Simulation summary

| compound | symmetry | method | result |
|---|---|---|---|
| Sc$_4$AsTe$_4$ | C2/m | r2SCAN+rVV10 | bare Drude plasma energy 2.62 eV; minimum principal-axis bare plasma energy ħω_p,min 2.15 eV; energy of the lowest plasmon mode 0.86 eV; above-plasmon transparency window width 0.20 eV; solar absorptivity of the opaque material 64 %; luminous transmittance of a 10 nm thick film 37 % |
| Sc$_4$GeSe$_3$ | I4/mmm | DFT-r2SCAN | bare Drude plasma energy 4.20 eV; minimum principal-axis bare plasma energy ħω_p,min 3.50 eV; energy of the lowest plasmon mode 18.26 eV; solar absorptivity of the opaque material 57 %; luminous transmittance of a 10 nm thick film 44 %; width of the hyperbolic region 0.00 eV |
| EuGa$_2$Al$_2$ | I4/mmm | DFT-r2SCAN | bare Drude plasma energy 3.88 eV; minimum principal-axis bare plasma energy ħω_p,min 3.10 eV; energy of the lowest plasmon mode 13.87 eV; solar absorptivity of the opaque material 42 %; luminous transmittance of a 10 nm thick film 17 %; width of the hyperbolic region 0.00 eV |
| Sr$_3$Pd$_4$In$_4$ | Immm | DFT-r2SCAN | bare Drude plasma energy 3.98 eV; minimum principal-axis bare plasma energy ħω_p,min 3.45 eV; energy of the lowest plasmon mode 11.04 eV; localised surface plasmon Q factor (−ε$_1$/ε$_2$) for 633 nm light 0.72; solar absorptivity of the opaque material 38 %; luminous transmittance of a 10 nm thick film 39 % |
| EuPt$_4$Ag | F$\bar{4}$3m | DFT-r2SCAN | bare Drude plasma energy 3.98 eV; localised surface plasmon Q factor (−ε$_1$/ε$_2$) for 633 nm light 0.54; solar absorptivity of the opaque material 36 %; luminous transmittance of a 10 nm thick film 28 %; ⟨ε$_2$^inter⟩ (800–2500 nm) 44 |
| YCuSn$_2$ | P4/nmm | DFT-r2SCAN | bare Drude plasma energy 4.94 eV; minimum principal-axis bare plasma energy ħω_p,min 2.98 eV; energy of the lowest plasmon mode 14.08 eV; localised surface plasmon Q factor (−ε$_1$/ε$_2$) for 633 nm light 0.82; solar absorptivity of the opaque material 34 %; luminous transmittance of a 10 nm thick film 40 % |
| RhPdSi2 | Pmc21 | DFT-r2SCAN | bare Drude plasma energy 3.97 eV; minimum principal-axis bare plasma energy ħω_p,min 2.61 eV; energy of the lowest plasmon mode 19.99 eV; solar absorptivity of the opaque material 53 %; luminous transmittance of a 10 nm thick film 27 %; width of the hyperbolic region 0.00 eV |
| Hf$_4$ZrIn | C2/m | DFT-r2SCAN | bare Drude plasma energy 3.11 eV; minimum principal-axis bare plasma energy ħω_p,min 2.96 eV; energy of the lowest plasmon mode 16.41 eV; localised surface plasmon Q factor (−ε$_1$/ε$_2$) for 633 nm light 0.14; solar absorptivity of the opaque material 40 %; luminous transmittance of a 10 nm thick film 24 % |
| Nb$_2$RuZn$_3$ | P6$_3$/mmc | DFT-r2SCAN | bare Drude plasma energy 2.98 eV; minimum principal-axis bare plasma energy ħω_p,min 2.83 eV; energy of the lowest plasmon mode 17.34 eV; localised surface plasmon Q factor (−ε$_1$/ε$_2$) for 633 nm light 0.06; solar absorptivity of the opaque material 36 %; luminous transmittance of a 10 nm thick film 17 % |
| Cu$_2$Co$_3$PdSe$_8$ | R3m | DFT-r2SCAN | bare Drude plasma energy 2.82 eV; minimum principal-axis bare plasma energy ħω_p,min 2.76 eV; energy of the lowest plasmon mode 19.98 eV; solar absorptivity of the opaque material 49 %; luminous transmittance of a 10 nm thick film 26 %; width of the hyperbolic region 0.00 eV |
| Cu$_8$As | I4/mmm | DFT-r2SCAN | bare Drude plasma energy 6.27 eV; minimum principal-axis bare plasma energy ħω_p,min 6.12 eV; energy of the lowest plasmon mode 13.61 eV; localised surface plasmon Q factor (−ε$_1$/ε$_2$) for 633 nm light 1.0; solar absorptivity of the opaque material 26 %; luminous transmittance of a 10 nm thick film 31 % |
| La$_2$ScHfAs$_4$ | P2/m | DFT-r2SCAN | bare Drude plasma energy 3.66 eV; minimum principal-axis bare plasma energy ħω_p,min 3.57 eV; energy of the lowest plasmon mode 0.92 eV; above-plasmon transparency window width 0.10 eV; solar absorptivity of the opaque material 61 %; luminous transmittance of a 10 nm thick film 34 % |